Computed values

1. Ba2Rh2Sn in C2/c: r2SCAN+rVV10, from the Fermi surface average plasma frequency ωp 2.54 eV
2. Mo2Pt in Cmcm: r2SCAN, from the Fermi surface average plasma frequency ωp 4.54 eV
3. Zr2O3 in P-4m2: r2SCAN, from the Fermi surface average plasma frequency ωp 2.05 eV
4. RaTaSe3 in P63/mmc: r2SCAN+rVV10, from the Fermi surface average plasma frequency ωp 2.05 eV
5. CaRu2As2 in I4/mmm: r2SCAN+rVV10, from the Fermi surface average plasma frequency ωp 3.89 eV
6. V5SiB2 in I4/mcm: r2SCAN, from the Fermi surface average plasma frequency ωp 3.04 eV
7. LiTi3N4 in Pm-3m: r2SCAN, from the Fermi surface average plasma frequency ωp 4.77 eV
8. HfNb2C2 in R-3m: r2SCAN, from the Fermi surface average plasma frequency ωp 3.81 eV